At the PBEsol level, cubic Mo₆CuAl in Pm3̄ shows a unit cell volume of 117.2 Å³ and a number of formula units Z of 1.

At the PBEsol level, trigonal Pt₂Ni in P3̄m1 shows a volume of the conventional unit cell (Z = 1) of 41.15 Å³ and a volume per atom of 13.72 Å³.

At the r²SCAN+rVV10 level, rhombohedral Na₃Bi₃USe₈ in R3̄m shows a unit cell volume (hexagonal axes, 45 atoms) of 1262 Å³.

According to r2SCAN, cubic Ti₇InN₂ in Fm3̄m has a unit cell volume of 581.0 Å³, a number of formula units Z of 4 and a volume per atom of 14.53 Å³.

According to r2SCAN, tetragonal Pd₆SbTe₂ in I4mm has a unit cell volume of 345.2 Å³, a number of formula units Z of 2 and a volume per atom of 19.18 Å³.

According to r2SCAN, CsRbSeO4 in P-3m1 has a unit cell volume (14 atoms) of 312.3 Å³.

According to PBE, NaLi6BiO6 in R-3m has a volume of the conventional unit cell (hexagonal axes, Z = 3) of 453.9 Å³.

At the PBEsol level, monoclinic Ba₃In₄Ge₂ in C2/m shows a volume of the conventional unit cell (18 atoms) of 547.3 Å³ and a volume per atom of 30.41 Å³.

According to MACE-MPA-0 (machine-learned potential), MnFe2PdNi2 in P4mm has a conventional cell volume (Z = 1) of 76.14 Å³.

At the PBE level, ZrSi6C4Ge3 in R3m shows a cell volume V (hexagonal axes) of 626.3 Å³ and a number of atoms in the cell of 42.

At the PBEsol level, cubic LuCu₄In in F4̄3m shows a volume of the unit cell (24 atoms) of 352.5 Å³.

At the PET-OMat-S (machine-learned potential) level, SnGeC2 in Amm2 shows a volume of the conventional unit cell of 159.8 Å³ and a number of atoms in the cell of 8.

According to r2SCAN, Ba2ZrSnO6 in Fm-3m has a unit cell volume of 578.4 Å³, a number of formula units Z of 4 and a volume per atom of 14.46 Å³.

At the PET-OMat-S (machine-learned potential) level, SrMgPtSi2 in F222 shows a unit-cell volume (20 atoms) of 392.4 Å³.

At the rev-vdW-DF2 level, monoclinic TaTi₃C₄ in C2/m shows a volume of the conventional unit cell (Z = 2) of 165.9 Å³.

At the LDA level, LaBiAl2O6 in R3 shows a unit cell volume (hexagonal axes) of 318.6 Å³, a number of formula units Z of 3 and a volume per atom of 10.62 Å³.

At the HSE06 level, rhombohedral Nb₃Mo₃Al₂ in R32 shows a volume of the unit cell (hexagonal axes) of 384.3 Å³ and a number of formula units Z of 3.

According to r2SCAN, orthorhombic Ba₆Tl₅ in Immm has a unit cell volume (22 atoms) of 928.4 Å³.

At the PET-OMat-S (machine-learned potential) level, tetragonal MgCdHg₂Se₄ in P4mm shows a unit-cell volume of 190.4 Å³ and a number of formula units Z of 1.

At the r²SCAN+rVV10 level, cubic K₃TeF in Pm3̄m shows a unit cell volume of 141.6 Å³, a number of formula units Z of 1 and a volume per atom of 28.33 Å³.

According to r2SCAN, fluorite-type CoSi2 in Fm-3m has a unit cell volume (12 atoms) of 150.1 Å³.

According to MACE-MPA-0 (machine-learned potential), tetragonal PuPd₂Si₂ in I4/mmm has a unit cell volume (Z = 2) of 174.1 Å³ and a volume per atom of 17.41 Å³.

At the r2SCAN level, monoclinic CoV₂Se₄ in C2/m shows a unit cell volume of 235.3 Å³ and a number of atoms in the cell of 14.

According to PET-OMat-S (machine-learned potential), CdZnSe2 in P3m1 has a unit cell volume of 106.8 Å³ and a number of formula units Z of 1.

According to r2SCAN, cubic SbTe in Fm3̄m has a conventional cell volume of 250.1 Å³ and a number of atoms in the cell of 8.

According to r2SCAN, monoclinic Ca₂RhIrO₆ in C2/m has a unit cell volume of 224.2 Å³ and a number of atoms in the cell of 20.

According to LDA, monoclinic Au₂SiO₃ in Cc (remark: doubtful: it relaxed to a cell whose proportions differ from the given one's by over 8%) has a cell volume V (Z = 4) of 318.0 Å³.

At the SevenNet-0 (machine-learned potential) level, triclinic Cs₃KH₄O₄ in P1 shows a cell volume V of 219.6 Å³, a number of formula units Z of 1 and a volume per atom of 18.30 Å³.

At the r2SCAN level, tetragonal Y₂Sc₂CSn₂ in I4/mmm shows a volume of the unit cell of 322.8 Å³ and a number of atoms in the cell of 14.

According to PBEsol, tetragonal Ru₂Ge₃ in P4̄c2 has a conventional cell volume (Z = 4) of 301.0 Å³.

At the r2SCAN level, tetragonal LaNbO₄ in P4̄m2 shows a cell volume V (Z = 1) of 75.65 Å³.

At the r²SCANh level, GeIrO4 in P-421m shows a unit cell volume of 118.9 Å³ and a number of atoms in the cell of 12.